Ag₂SbSe₃ (space group #36)
functional: r²SCAN+rVV10
ρ × λ (worst axis): 58.6 ×10⁻¹⁶ Ω m²